Calculated properties

[r²SCAN+rVV10 shifted to the HSE06 gap] triclinic C₁₀H₇F₃N₂O₂S (space group P-1): direct-transition absorption onset at α = 1 × 10⁴ cm⁻¹ = 3.62 eV, calculated energy difference ΔE (absorption onset minus band gap) = 0.01 eV, direct-transition absorption onset at α = 10 × 10⁴ cm⁻¹ = 3.62 eV, α_dir(589 nm) = 0.00 per μm, ideal solar cell efficiency η (thickness L = 0.5 μm, direct absorption) = 0.8 %